Calculated properties

crystal & symmetry & functional & result \\
\hline
Cu9Ag & P4/mmm & r2SCAN & volume of the unit cell 120.6 Å³; number of atoms in the cell 10 \\
Mg4Ce2PtCu & Amm2 & PBEsol & volume of the unit cell 346.0 Å³; number of formula units Z 2 \\
AgIn3Te5 & P1 & HSE06 & volume of the unit cell (Z = 1) 319.5 Å³ \\
LiIn & Fd-3m & PBEsol & volume of the unit cell 311.5 Å³; number of formula units Z 8; volume per atom 19.47 Å³ \\